DFT results

Crystal; Symmetry; Method; Result
U₃CS; No. 156; r²SCAN; cell volume (5 atoms) 92.45 Å³
Pd₁₁Ag₂₄Te; No. 8; r²SCAN; "cell volume 1200 Å³; number of formula units Z 2; volume per atom 16.67 Å³"
CuNi₅Sb₂; No. 139; MACE-MPA-0 (machine-learned potential); "cell volume 210.6 Å³; number of formula units Z 2; volume per atom 13.16 Å³"
SnPb₂S₃; No. 71; PBEsol; "cell volume 300.3 Å³; number of formula units Z 2"
FeAl2; Fddd; PET-OMat-S (machine-learned potential); "cell volume 307.9 Å³; number of atoms in the cell 24"
ordered Cs₀.₅K₀.₅H; No. 166; PET-OMat-S (machine-learned potential); cell volume (hexagonal axes, 12 atoms) 335.4 Å³
Hf4CuInN2; P-6m2; r²SCAN; "cell volume 126.6 Å³; number of formula units Z 1; volume per atom 15.82 Å³"
Cu₃TaPdTe₄; No. 215; r2SCAN+rVV10; "cell volume (Z = 1) 218.8 Å³; volume per atom 24.31 Å³"
Ta₃NbW₄; No. 123; vdW-DF3-opt1; "cell volume 132.6 Å³; number of formula units Z 1"
InCl₂Br; No. 8; r2SCAN+D3(BJ); "cell volume (Z = 4) 455.7 Å³; volume per atom 28.48 Å³"
RbCdBiI₆; No. 149; SCAN+rVV10; "cell volume 409.2 Å³; number of formula units Z 1; volume per atom 45.46 Å³"
BiGaSeTe2; R3m; PET-OMat-S+D3(BJ) (machine-learned potential); "cell volume (hexagonal axes) 419.8 Å³; number of formula units Z 3"
AuBrF; No. 122; rev-vdW-DF2; cell volume (24 atoms) 538.6 Å³
Ba₂SrNb₃O₉; No. 123; PBE; cell volume (15 atoms) 206.8 Å³
PdO2F5; P1; r2SCAN+D3(BJ); cell volume (8 atoms) 97.90 Å³
Zr₂N; No. 164; r²SCAN; cell volume (Z = 1) 49.08 Å³
Sc4SbTe3; P63/mmc; r2SCAN+rVV10; "cell volume (16 atoms) 405.3 Å³; volume per atom 25.33 Å³"
Fr₄RbBr₅; No. 71; r²SCAN; cell volume (20 atoms) 1000 Å³
tin difluoride; No. 225; r²SCAN; cell volume (12 atoms) 197.5 Å³
Sr2SnSe3; P-3m1; r²SCAN; "cell volume (Z = 1) 179.8 Å³; volume per atom 29.97 Å³"
AgCu₃In₄Te₈; No. 1; r2SCAN+rVV10; "cell volume 490.7 Å³; number of formula units Z 1"
PdHf₁₅O₃₂; No. 5; r²SCAN; cell volume (Z = 2) 1166 Å³
Ruddlesden-Popper Ba₂ZrO₄; No. 139; r²SCAN; cell volume (14 atoms) 237.2 Å³
Pd₂ZrSi₂; No. 139; r2SCAN+rVV10; cell volume (10 atoms) 157.2 Å³